{"compound": "Sc6Sb5As", "space_group": "C2/m", "method": "r²SCAN", "mean Bader charge (Sc) [e]": 1.60, "mean Bader charge (Sb) [e]": -1.57, "mean Bader charge (As) [e]": -1.75}